Simulation summary

r²SCAN predicts that tetragonal GaNiFe₂ (P4/nmm, #129) has a net magnetic moment of 5.3 μB per formula unit. rVV10 gives tetragonal CuFeO (P4/nmm, #129) (remark: not the ground state) a net magnetic moment of 3.39 μB per formula unit. r²SCAN gives orthorhombic NbAlO₄ (Cmc2₁, #36) a net magnetic moment of 0.00 μB per formula unit. r2SCAN+rVV10 predicts that AgB3O5 (C2) has a net magnetic moment of 0.00 μB per formula unit. HSE gives trigonal AgCo (P3m1, #156) (remark: another spin order may be lower) a net magnetic moment of 2.07 μB per formula unit. r²SCAN predicts that tetragonal Ti₃SrN (P4/mmm, #123) has a net magnetic moment of 0.00 μB per formula unit. r²SCAN gives hexagonal TbLa₃PbSi₃O₁₃ (P6₃, #173) (remark: 4f moments left out) a net magnetic moment of 0.00 μB per formula unit. r²SCAN predicts that tetragonal MnNiSbO₆ (P4₂nm, #102) has a net magnetic moment of 4.00 μB per formula unit. r²SCAN gives anticotunnite Na₂S a net magnetic moment of 0.00 μB per formula unit. r²SCAN predicts that rhombohedral Sr₆CdHfB₆O₁₈ (R-3, #148) has a net magnetic moment of 0.00 μB per formula unit. GGA-PBEsol predicts that tetragonal Fe₄Ga₄C (I4/mmm, #139) (remark: another spin order may be lower) has a net magnetic moment of 3.17 μB per formula unit. LDA predicts that XA-type CoFe₂Si has a net magnetic moment of 4.73 μB per formula unit. GGA-PBEsol predicts that spinel Cr₂ZnO₄ (remark: not the ground state) has a net magnetic moment of 6.00 μB per formula unit. r2SCAN+rVV10 gives monoclinic K₂Rb₂CsBr₅ (C2/m, #12) a net magnetic moment of 0.00 μB per formula unit. r2SCAN+rVV10 gives monoclinic TiPb₂O₅ (Pc, #7) a net magnetic moment of 0.00 μB per formula unit. r2SCAN+D4 predicts that rutile FeF₂ (P4₂/mnm, #136) (remark: in its own antiferromagnetic order) has a net magnetic moment of 0.00 μB per formula unit. r2SCAN+rVV10 gives rhombohedral Sn₂Te₃ (R-3m, #166) a net magnetic moment of 0.00 μB per formula unit. r2SCAN+U gives monoclinic V₃Nb₂Cr₃Li₄O₁₆ (Cm, #8) a net magnetic moment of 0.00 μB per formula unit. r²SCAN gives orthorhombic Co₇FeMn₄Si₄ (Pmm2, #25) a net magnetic moment of 19.00 μB per formula unit. rev-vdW-DF2 gives monoclinic CH₂ClF (P2₁, #4) a net magnetic moment of 0.00 μB per formula unit. r2SCAN+rVV10 predicts that rhombohedral ZnCd₄S₅ (R3m, #160) has a net magnetic moment of 0.00 μB per formula unit. r²SCAN predicts that rhombohedral GaBiO₃ (R-3c, #167) has a net magnetic moment of 0.00 μB per formula unit. r²SCAN predicts that tetragonal CeTl₉Te₆ (I4/m, #87) has a net magnetic moment of 1.00 μB per formula unit. r²SCAN gives monoclinic KCdAu₃C₆N₆ (C2, #5) a net magnetic moment of 0.00 μB per formula unit.